CrAsTe in Pca21 was studied in r2SCAN meta-GGA, where its Curie temperature TC equals 472 K, its TMF equals 618 K, its Curie–Weiss temperature equals 618 K, its bandwidth of spin-wave excitations equals 156 meV, its spin-wave stiffness equals 343 meV Å² and its Aex equals 6.3 pJ/m.

Within r2SCAN meta-GGA, the (11-2) face of triclinic V₁₃Re₂ in No. 2 is found to have an E_surf of 2.77 J/m^2.